First-principles data

formula	symmetry	method	result
Fe3CuSb8	P2/m	r²SCAN	Sb 5p PDOS per atom integrated over occupied states 3.4; Sb 5p-band center vs. EF (occupied states) -3.28 eV
Sc4CoGa12	Im-3m	r²SCAN	Sc 3d PDOS per atom integrated over occupied states 2.0; Sc 3d-band center vs. EF (occupied states) -2.23 eV; Co 3d PDOS per atom integrated over occupied states 8.0; Co 3d-band center vs. EF (occupied states) -1.72 eV; Ga 4s PDOS per atom integrated over occupied states 1.1; Ga 4s-band center vs. EF (occupied states) -6.52 eV
Ta5Nb4Sn2	P-1	r²SCAN	Ta 5d PDOS per atom integrated over occupied states 4.0; Ta 5d-band center vs. EF (occupied states) -1.85 eV; Nb 4d PDOS per atom integrated over occupied states 4.3; Nb 4d-band center vs. EF (occupied states) -1.81 eV; Sn 5s PDOS per atom integrated over occupied states 1.3; Sn 5s-band center vs. EF (occupied states) -8.11 eV
Ca3Au4Ga4	Immm	r²SCAN	Au 5d PDOS per atom integrated over occupied states 9.6; Au 5d-band center vs. EF (occupied states) -5.03 eV; Ga 4s PDOS per atom integrated over occupied states 1.5; Ga 4s-band center vs. EF (occupied states) -6.49 eV; Ga 4p PDOS per atom integrated over occupied states 2.7; Ga 4p-band center vs. EF (occupied states) -2.77 eV
Bi3SnSe6	P21/m	r2SCAN+rVV10	Se 4p PDOS per atom integrated over occupied states 4.5; Se 4p-band center vs. EF (occupied states) -2.40 eV
grattarolaite (Fe3O3(PO4))	R3m	r2SCAN+U	Fe 3d PDOS per atom integrated over occupied states 5.7; occupied Fe 3d band centre relative to the VBM -5.29 eV; P 3p PDOS per atom integrated over occupied states 1.0; occupied P 3p band centre relative to the VBM -5.36 eV; O 2p PDOS per atom integrated over occupied states 5.1; occupied O 2p band centre relative to the VBM -2.84 eV
ScPd2Sb	Fm-3m	r²SCAN	Sb 5p PDOS per atom integrated over occupied states 3.7; Sb 5p-band center vs. EF (occupied states) -4.21 eV
CuPdIrS4	Imma	r²SCAN	S 3p PDOS per atom integrated over occupied states 4.5; S 3p-band center vs. EF (occupied states) -4.23 eV
ScZrCoGe2	C2/m	r²SCAN	Sc 3d PDOS per atom integrated over occupied states 1.9; Sc 3d-band center vs. EF (occupied states) -2.12 eV; Zr 4d PDOS per atom integrated over occupied states 3.1; Zr 4d-band center vs. EF (occupied states) -1.78 eV; Co 3d PDOS per atom integrated over occupied states 7.9; Co 3d-band center vs. EF (occupied states) -1.98 eV
Y2CoSi2	C2/m	r²SCAN	Y 4d PDOS per atom integrated over occupied states 2.2; Y 4d-band center vs. EF (occupied states) -2.20 eV; Co 3d PDOS per atom integrated over occupied states 7.9; Co 3d-band center vs. EF (occupied states) -1.81 eV; Si 3p PDOS per atom integrated over occupied states 3.0; Si 3p-band center vs. EF (occupied states) -2.75 eV
C12H12BiCl3N2	P-1	r2SCAN+rVV10	N 2p PDOS per atom integrated over occupied states 3.6; occupied N 2p band centre relative to the VBM -4.34 eV; H 1s PDOS per atom integrated over occupied states 0.7; occupied H 1s band centre relative to the VBM -5.35 eV; C 2p PDOS per atom integrated over occupied states 2.9; occupied C 2p band centre relative to the VBM -4.64 eV
C3H4N6O2	P21/c	r2SCAN+rVV10	C 2p PDOS per atom integrated over occupied states 2.6; occupied C 2p band centre relative to the VBM -5.48 eV; H 1s PDOS per atom integrated over occupied states 0.7; occupied H 1s band centre relative to the VBM -5.30 eV; O 2p PDOS per atom integrated over occupied states 4.4; occupied O 2p band centre relative to the VBM -3.25 eV